Compound & Space group & Functional & Remark & Result \\
\hline
CrFe$_2$P$_3$ & P2$_1$/c & r²SCAN & - & largest atomic moment 1.91 μB; magnetisation 0.00 T; size of the spin polarisation at Fermi level 0.00 %; lead of parallel spins over the best other order -26 meV per magnetic atom \\
Ni$_2$Mo$_2$Si$_3$Ge & P4mm & PET-OMat-S (machine-learned potential) & - & formation energy -0.14 eV/atom \\
a-SiO$_2$–B$_2$O$_3$–Li$_2$O (58.2 mol% SiO$_2$, 24.1 mol% B$_2$O$_3$, 17.7 mol% Li$_2$O) & - & r2SCAN+rVV10 & a learned potential made the glass & longitudinal speed of sound 5.35 km/s; transverse speed of sound 3.19 km/s \\
CaSO$_4$·2H$_2$O gypsum & - & r2SCAN+rVV10 and r2SCAN & - & electron Frohlich coupling 3.07; electron polaron binding 189 meV; electron polaron mass 1.0 m_e; mean longitudinal polar phonon 59 meV \\